PBEsol+DMFT gives trigonal C2 In2 Nb1 Zr3 (space group P3m1, #156) a Sommerfeld coefficient γ of 7.056 mJ/(mol K²). r²SCAN gives tetragonal Co1 Cu2 Zr1 (space group I4/mmm, #139) a distance to the convex hull of 135 meV atom⁻¹, a cohesive energy of the solid of 4.63 eV atom⁻¹, an electronic density of states at the Fermi level N(EF) of 0.37 per eV per atom, a bare electronic specific heat coefficient γ of 3.48 mJ/(mol K²) and a theoretical density of 8.56 g/cm3. r²SCAN+rVV10 predicts that monoclinic Al2 Ba1 S6 Sn1 (space group C2/c, #15) has a vibrational entropy at 50 K of 31 J/(mol K), a vibrational entropy at 100 K of 92 J/(mol K), a vibrational entropy at 200 K of 204 J/(mol K), a vibrational entropy at 298 K of 287 J/(mol K), a vibrational entropy at 600 K of 449 J/(mol K) and a vibrational entropy at 1000 K of 574 J/(mol K). PBEsol+DMFT predicts that rutile niobium dioxide (NbO2) (external pressure of 2.5 GPa) has a Sommerfeld coefficient γ of 4.164 mJ/(mol K²). r²SCAN gives orthorhombic Co2 Cr1 (space group Cmcm, #63) a distance to the convex hull of 212 meV atom⁻¹, a cohesive energy of the solid of 4.10 eV atom⁻¹, an electronic density of states at the Fermi level N(EF) of 0.83 per eV per atom, a bare electronic specific heat coefficient γ of 5.85 mJ/(mol K²) and a theoretical density of 8.14 g/cm3. harmonic phonons (r²SCAN, with PBEsol+U's Born charges) gives monoclinic O16 Rh1 Zn15 (space group Cm, #8) a ratio of the frequencies just above and just below the lowest phonon gap in r2SCAN (1 for a gapless spectrum) of 1.38, a vibrational zero-point energy at the r²SCAN level of 58.1 meV atom⁻¹, a r²SCAN-calculated S_vib at 298 K of 730 J/(mol K) and a harmonic vibrational heat capacity at 298 K calculated with r2SCAN of 640 J/(mol K). r²SCAN gives tetragonal Mn2 V3 (space group P4/mmm, #123) a distance to the convex hull of 8 meV atom⁻¹, a cohesive energy of the solid of 4.26 eV atom⁻¹, an electronic density of states at the Fermi level N(EF) of 0.56 per eV per atom, a bare electronic specific heat coefficient γ of 6.60 mJ/(mol K²) and a theoretical density of 6.72 g/cm3. PBEsol+DMFT predicts that a (1 0 0)-oriented surface of tetragonal Co1 Sb2 Y1 (space group P4/nmm, #129) (8.5 Å thick film) has a Sommerfeld coefficient γ of 16.016 mJ/(mol K²). r²SCAN predicts that cubic Fe4 Ir1 Ta1 (space group F-43m, #216) has a distance to the convex hull of 63 meV atom⁻¹, a cohesive energy of the solid of 5.78 eV atom⁻¹, an electronic density of states at the Fermi level N(EF) of 1.06 per eV per atom, a bare electronic specific heat coefficient γ of 15.00 mJ/(mol K²), a theoretical density of 12.8 g/cm3 and a heat of formation with spin-orbit effects included of -0.161 eV atom⁻¹. r²SCAN predicts that rhombohedral Ni5 Y2 Zn12 (space group R-3m, #166) has a distance to the convex hull of 34 meV atom⁻¹, a cohesive energy of the solid of 2.90 eV atom⁻¹, an electronic density of states at the Fermi level N(EF) of 0.51 per eV per atom, a bare electronic specific heat coefficient γ of 23.0 mJ/(mol K²) and a theoretical density of 7.64 g/cm3. r²SCAN predicts that orthorhombic Ag1 In1 S4 Zr1 (space group Imma, #74) has a vibrational entropy at 50 K of 35.7 J/(mol K), a vibrational entropy at 100 K of 88.9 J/(mol K), a vibrational entropy at 200 K of 177.8 J/(mol K), a vibrational entropy at 298 K of 239.4 J/(mol K), a vibrational entropy at 600 K of 356.3 J/(mol K) and a vibrational entropy at 1000 K of 444.5 J/(mol K). r²SCAN predicts that rhombohedral Cu1 S3 Se1 Sn2 (space group R-3m, #166) has a distance to the convex hull of 50 meV atom⁻¹, a cohesive energy of the solid of 3.52 eV atom⁻¹, an electronic density of states at the Fermi level N(EF) of 0.39 per eV per atom, a bare electronic specific heat coefficient γ of 6.44 mJ/(mol K²), a theoretical density of 5.12 g/cm3 and a heat of formation with spin-orbit effects included of -0.402 eV atom⁻¹.